Simulation summary

## La₂RhPdGe₄ (#38)
DFT (r2SCAN) results
field gradient Vzz (Rh): -2.13 ×10²¹ V/m²
field gradient's asymmetry (Rh): 0.85
field gradient Vzz (Pd): -3.06 ×10²¹ V/m²
field gradient's asymmetry (Pd): 0.69
quadrupole coupling size (Pd): 48.9 MHz
highest NQR line (Pd): 13.6 MHz